Simulation summary

| compound | space group | case | expt. | theory | remark | result |
|---|---|---|---|---|---|---|
| VLaCa$_2$N$_4$ | No. 31 | - | - | r²SCAN | - | elastic constant C$_{11}$ 136 GPa; elastic constant C$_{12}$ 98.7 GPa; elastic constant C$_{13}$ 85.7 GPa; elastic constant C$_{22}$ 151 GPa; elastic constant C$_{23}$ 87.0 GPa; elastic constant C$_{33}$ 109 GPa |
| NaFrCl$_2$ | No. 129 | - | - | r²SCAN+rVV10 shifted to the HSE06 gap | - | long-wavelength refractive index 1.61; high-frequency relative permittivity 2.60; refractive index at a wavelength of 589 nm 1.63; long-wavelength birefringence 0.006; Δn at 589 nm 0.006; Abbe no. 48 |
| CrVB$_3$ | No. 63 | - | - | r²SCAN | - | largest magnetic moment from the spin density integrated over an atomic sphere 1.13 Bohr magnetons |
| F$\bar{4}$3m ZnTe(110)/F$\bar{4}$3m GaSb(110) heterointerface | - | - | the interface of GaSb with ZnTe: valence band offset 0.34 eV (GaSb's edge is the higher, (110) face, crystalline ZnTe on GaSb(110), photoemission), conduction band offset 1.25 eV (ZnTe's edge is the higher, (110) face, crystalline ZnTe on GaSb(110), photoemission) | r²SCAN+rVV10 with HSE06 band edges | - | ΔE$_v$ (film relative to the substrate) -0.773 eV; ΔE$_c$ (film relative to the substrate) 0.647 eV |
| rhombohedral Sb | R-3m | -1% biaxial strain in the (11-20) plane | - | SevenNet-l3i5 (machine-learned potential) | - | minimum optical phonon frequency ω$_{min}$ at the Γ point (imaginary modes negative) 93.05 cm⁻¹ |
| ScZrAs2 | P4/mmm | - | - | r²SCAN | - | V$_{zz}$(Sc) 0.04 ×10²¹ V/m²; η$_Q$(Sc) 0.00; absolute value of the nuclear quadrupole coupling constant of scandium 0.237 MHz; maximum scandium nuclear quadrupole resonance (NQR) frequency 0.051 MHz; V$_{zz}$(Zr) -1.05 ×10²¹ V/m²; η$_Q$(Zr) 0.00 |
| perovskite SrHfS3 | Pnma | interstitial Sr, in the growth that favours it most | - | r²SCAN with HSE06 band edges | further charges may be stable | formation energy at the VBM for charge state +2 -1.05 eV; formation energy at the VBM for charge state +1 1.26 eV; formation energy at the VBM for charge state 0 3.58 eV |
| NbW$_2$Ta$_2$ | No. 12 | - | - | r²SCAN | - | minimum optical phonon frequency ω$_{min}$ at the Γ point (imaginary modes negative) 104.5 cm⁻¹ |
| NaCaMn3Si5O14(OH) | P-1 | - | - | r²SCAN+U | - | electron effective mass m$_n$* (density of states) 0.45 mₑ; conduction band effective density of states N$_c$ at room temperature 7.6e+18 cm⁻³; energy of the next same-spin conduction band above the lowest conduction band 1.06 eV; hole DOS mass m$_{dh}$ 21 mₑ; VB effective density of states at room temperature 2.4e+21 cm⁻³; valence-band separation E$_{v1}$ − E$_{v2}$ within the VBM spin channel 0.00 eV |
| AgInSTe | Cc | (010) surface, 4.3 Å film | - | PBEsol | - | conduction band minimum below the vacuum level 3.9 eV |
| ZrCrCoO$_5$ | No. 14 | - | - | r²SCAN+U | - | ΔE vs. competing phases 82 meV atom⁻¹ |
| La$_6$Ge$_2$SiSe$_3$ | No. 12 | - | - | r²SCAN+rVV10 | - | real part of the relative permittivity at 633 nm 5.0; imaginary part of the dielectric function at 633 nm 7.7 |